DFT results

With r2SCAN, we obtain for a (210)-oriented orthorhombic HfMnSi surface (No. 62) an adsorption energy of F by r2SCAN of -2.027 eV.